First-principles data

According to r2SCAN, Ba6Ag2S [P21/c] has a number of electrons outside the atoms per formula unit of 0.21.
According to r2SCAN, NH4ZnBP2O8 [P-1] has an electron m* at 17° relative to [1−1−1] of 0.55 m_e, an electron m* at 20° relative to [1−11] of 0.58 m_e and an electron m* at 17° relative to [11−1] of 0.63 m_e.
At the r2SCAN level, Ge31Si [I-43m] shows a volume of 22.7 Å³/atom.
At the r2SCAN level, NaCl-type GdS shows a reflectance (λ = 450 nm) of 50 %, a reflectance (λ = 550 nm) of 73 %, a reflectance (λ = 633 nm) of 76 % and a reflectance (λ = 650 nm) of 76 %.
At the r2SCAN level, Ca3CuGe3 [C2/m] shows an interband part of Im ε(ω) at a photon energy of 0.5 eV of 13, an interband part of Im ε(ω) at a photon energy of 0.75 eV of 8.2, an interband part of Im ε(ω) at a photon energy of 1 eV of 11, an interband part of Im ε(ω) at a photon energy of 1.25 eV of 10, an interband part of Im ε(ω) at a photon energy of 1.5 eV of 9.0 and an interband part of Im ε(ω) at a photon energy of 2 eV of 14.
At the r2SCAN level, TiNbMn2 [P4/mmm] shows a DOS at the Fermi level of 0.50 per eV per atom.
At the r2SCAN level, Ac2Zr2O7 [Fd-3m] (for T = 600 K) shows a lattice thermal conductivity of 1.7 W m-1 K-1, a phonon thermal conductivity of the isotopically pure crystal of 1.7 W m-1 K-1, a lattice thermal conductivity of a polycrystal with 100 nm grains of 1.5 W m-1 K-1, a phononic thermal diffusivity of 0.66 mm²/s, a volumetric heat capacity at constant volume of 2.58 MJ/(m³ K) and a heat-capacity-weighted relative anharmonic linewidth (% of phonon frequency) of 7.4.
According to r2SCAN, a neutral silicon vacancy (VSi) in SnGe2Si3N8 [R3m] (supercell size: 28 atoms, reference: pure elements) has an energy of formation of 10.10 eV.
At the r2SCAN level, Fe3Al [I4/mmm] shows a 3d-projected electron count per Fe site in the occupied bands of 6.8, an iron 3d band centre (filled states only, Fermi level at zero) of -2.64 eV, a 3p-projected electron count per Al site in the occupied bands of 2.7 and an aluminum 3p band centre (filled states only, Fermi level at zero) of -3.79 eV.
According to r2SCAN+rVV10, Pnma YScO3(110) on Pnma Sr2Sn(100) has a work of interfacial separation of 1.68 J/m^2, a shortest interatomic distance across the interface of 2.36 Å and an interfacial dipole shift of -0.393 eV.
According to r2SCAN, Sr2MgPt4As3 [P-4m2] has an interband part of Im ε(ω) at a photon energy of 0.5 eV of 51, an interband part of Im ε(ω) at a photon energy of 0.75 eV of 21, an interband part of Im ε(ω) at a photon energy of 1 eV of 21, an interband part of Im ε(ω) at a photon energy of 1.25 eV of 15, an interband part of Im ε(ω) at a photon energy of 1.5 eV of 16 and an interband part of Im ε(ω) at a photon energy of 2 eV of 12.
According to r2SCAN+rVV10, La4Pt2Bi [Cmcm] has a shear elastic modulus of 18 GPa and a Young's modulus of elasticity of 49 GPa.
According to r2SCAN+rVV10, the (0001) surface plane of TaNS [R-3m] (outermost layer S, subsurface Ta) has a perpendicular relaxation of the outermost sulfur atoms away from the slab's central plane of 0.01 Å.
According to PET-OMat-S (machine-learned potential), MgHfBi [P4/nmm] has a B0 of 60 GPa.
According to HSE06, a fluorine vacancy (VF) in YAgMgF6 [P42nm] (4c (0.17, 0.17, 0.51)) (remark: further charges may be stable) has a (-/+) defect level above the top of the valence band of 3.12 eV and a (-/+) defect level below the bottom of the conduction band of 1.81 eV.
At the r2SCAN with HSE06 band edges level, F on S's site in BiAl2S4 [P4/nnc] shows a (0/+) defect level above the top of the valence band of 2.33 eV, a (0/+) defect level below the bottom of the conduction band of 1.04 eV, a (-/0) defect level above the top of the valence band of 2.37 eV and a (-/0) defect level below the bottom of the conduction band of 1.00 eV.
At the r2SCAN level, MnAl4N5 [I-4] (remark: the magnetic order is undecided) shows a maximum local magnetic moment of 3.19 μ_B, a volume magnetization μ0M of 0.44 T and a lowest energy among non-FM spin configurations, referenced to FM of 4 meV per magnetic atom.
According to r2SCAN, Ti4GeSi7 [I212121] has a maximum ρλ over the transport axes of 15.3 ×10⁻¹⁶ Ω m².
According to r2SCAN+rVV10, TiAl (001) on top of CdSiAs2 (110) has a shortest interatomic distance across the interface of 2.49 Å and an interfacial dipole shift of 0.152 eV.
According to a learned potential, amorphous Si39Y30Mg19Ta12 oxynitride with 20% N has a ρ_mass of 4.423 g/cm³, an atomic number density of 77.27 atoms/nm³ and an average coordination number of the cations of 5.162.
At the r2SCAN with HSE06 band edges level, fluorine at the oxygen position (FO) in Sm2Ti2O5S2 [I4/mmm] (Wyckoff position 8g (0, 0.5, 0.1), chemical potential limit giving the lowest defect formation energy) (remark: further charges may be stable) shows a formation energy for EF in the middle of the band gap of -0.33 eV.
At the PBEsol level, Na2AuCoO4 [Pm] ((100) biaxial strain, ε = -1%) shows a lattice parameter a of 3.551 Å, a unit-cell parameter b of 5.675 Å, a unit-cell edge length c of 5.726 Å, a mass per unit volume of 5.537 g/cm³, a mean distance to the closest neighbouring atom of 1.972 Å and a shortest Na–X distance (X in the first shell) of 2.298 Å.
At the r2SCAN+rVV10 with HSE06 band edges level, an arsenic-on-indium antisite defect (AsIn) in InGa2As3 [Cc] (at the allowed chemical potentials that minimize its formation energy) shows an E_f(q = +2, EF = E_VBM) of 0.71 eV, an E_f(q = +1, EF = E_VBM) of 0.99 eV, an E_f(q = 0, EF = E_VBM) of 1.66 eV and an E_f(q = -1, EF = E_VBM) of 3.20 eV.
According to r2SCAN+rVV10, ZnAu3O4 [R-3m] has a B0 of 73 GPa.
At the r2SCAN+SOC level, gold at the hafnium position (AuHf) in Hf2S [P63/mmc] (sublattice concentration 1/16) shows a density of electronic states g(E) within roughly 0.4 eV on either side of the Fermi level of 0.387 states/eV per atom.
At the r2SCAN level, Sr6Pt2N [P21/c] shows an elastic modulus c46 of -0.4 GPa.
According to r2SCAN+rVV10, Cs3CeNd2S6 [C2/m] has a me* of 0.56 m_e.
At the r2SCAN+U level, KZn2NpCl8 [R-3] shows an occupied Np 5f band centre relative to the VBM of -0.26 eV, a 3p-projected electron count per Cl site in the occupied bands of 5.6 and an occupied Cl 3p band centre relative to the VBM of -2.76 eV.
At the rev-vdW-DF2 level, CuAgBiF8 [Cm] shows an average distance between Ag and its 4 nearest neighbours of 2.010 Å and an average distance between Cu and its 4 nearest neighbours of 1.893 Å.
At the r2SCAN level, Pb2O3 [P21/c] shows an elastic modulus c11 of 144 GPa, an elastic modulus c12 of 51.0 GPa, an elastic modulus c13 of 43.4 GPa, an elastic modulus c22 of 150 GPa, an elastic modulus c23 of 52.0 GPa and an elastic modulus c33 of 117 GPa.
At the LDA level, Ag2SbS3 [Imm2] shows a lowest ω_opt(Γ) (< 0 if imaginary) of 31.67 1/cm.
According to r2SCAN+U, Na2U(PO4)2 [P-3] has a separation of the two highest valence bands in the VBM spin channel of 0.03 eV and a ΔE to VB top of opposite spin of 1.62 eV.